DFT results

## monoclinic lead tin selenide (PbSn$_4$Se$_5$) [C2/m, No. 12]
DFT (PBEsol) results
volume of the conventional unit cell: 534.6 Å³
number of formula units Z: 2

## cubic GaMo$_4$Se$_8$
DFT (PBEsol) results
volume of the conventional unit cell: 1038 Å³
number of formula units Z: 4
volume per atom: 19.95 Å³

## rhombohedral Ge$_4$STe$_3$ [R$\bar{3}$m, No. 166]
DFT (LDA) results
volume of the conventional unit cell (hexagonal axes): 566.4 Å³
number of formula units Z: 3

## hexagonal Sr$_2$Au$_3$Al$_6$ intermetallic [P$\bar{6}$2m, No. 189]
PET-OMAD-S (machine-learned potential) results
volume of the conventional unit cell (11 atoms): 229.5 Å³

## rhombohedral potassium gold silicide (K$_2$Au$_3$Si$_2$) [R$\bar{3}$m, No. 166]
DFT (r2SCAN) results
volume of the conventional unit cell (hexagonal axes, Z = 3): 555.4 Å³
volume per atom: 26.45 Å³

## D0a Ni$_3$Ta
r2SCAN+rVV10 results
volume of the conventional unit cell: 95.02 Å³
number of formula units Z: 2

## monoclinic SiSn [Cm, No. 8]
GFN1-xTB (tight binding) results
volume of the conventional unit cell: 321.2 Å³
number of formula units Z: 6

## monoclinic potassium cobalt manganese oxide (KCoMn$_2$O$_6$) [C2/m, No. 12]
r2SCAN+U results
volume of the conventional unit cell (Z = 2): 267.6 Å³

## CsCl-type nickel monoaluminide
DFT (LDA) results
volume of the conventional unit cell: 22.74 Å³
number of atoms in the cell: 2

## monoclinic molybdenum dioxide
vdW-DF-cx results
volume of the conventional unit cell (Z = 4): 131.2 Å³

## rhombohedral Ga$_3$AlP$_3$As [R3m, No. 160]
DFT (LDA) results
volume of the conventional unit cell (hexagonal axes, 24 atoms): 492.8 Å³
volume per atom: 20.53 Å³

## triclinic C$_{16}$H$_{19}$IO$_3$S [P$\bar{1}$, No. 2]
r2SCAN+rVV10 results
volume of the conventional unit cell: 761.6 Å³
number of atoms in the cell: 80

## orthorhombic Fe$_2$Cu$_4$PtNi intermetallic [Amm2, No. 38]
DFT (r2SCAN) results
volume of the conventional unit cell: 195.4 Å³
number of atoms in the cell: 16

## monoclinic Ga$_2$CuLiSe$_2$S$_2$ [C2, No. 5]
DFT (r2SCAN) results
volume of the conventional unit cell: 331.4 Å³
number of formula units Z: 2
volume per atom: 20.71 Å³

## Ir3Ga5 [P-4n2]
DFT (r2SCAN) results
volume of the conventional unit cell: 482.6 Å³
number of formula units Z: 4
volume per atom: 15.08 Å³

## triclinic C$_{12}$H$_{11}$Br$_2$HgN$_9$O [P$\bar{1}$, No. 2]
r2SCAN+rVV10 results
volume of the conventional unit cell: 847.4 Å³
number of atoms in the cell: 72

## tetragonal yttrium nickel zinc silicide (YNiZnSi$_2$) [I$\bar{4}$m2, No. 119]
optB86b-vdW results
volume of the conventional unit cell: 156.7 Å³
number of atoms in the cell: 10

## rhombohedral lithium yttrium sulfide (LiYS$_2$) [R$\bar{3}$m, No. 166]
DFT (r2SCAN) results
volume of the conventional unit cell (hexagonal axes): 245.0 Å³
number of atoms in the cell: 12
volume per atom: 20.42 Å³

## hexagonal LiHg$_3$ intermetallic [P6$_3$/mmc, No. 194]
DFT (r2SCAN) results
volume of the conventional unit cell (Z = 2): 171.9 Å³
volume per atom: 21.49 Å³

## orthorhombic gadolinium carbide (Gd$_3$C) [Immm, No. 71]
DFT (PBEsol) results
volume of the conventional unit cell (Z = 2): 200.9 Å³
volume per atom: 25.12 Å³

## β-mercury sulfide
PBEsol+U results
volume of the conventional unit cell (8 atoms): 203.8 Å³

## rhombohedral ZnMgSSe [R3m, No. 160]
AM05 results
volume of the conventional unit cell (hexagonal axes): 274.7 Å³
number of atoms in the cell: 12

## SrSn2P2 [R-3m]
hybrid DFT (HSE06) results
volume of the conventional unit cell (hexagonal axes, Z = 3): 391.1 Å³

## tetragonal PbZrHfSiO$_8$ [I$\bar{4}$m2, No. 119]
DFT (PBEsol) results
volume of the conventional unit cell (24 atoms): 295.5 Å³
volume per atom: 12.31 Å³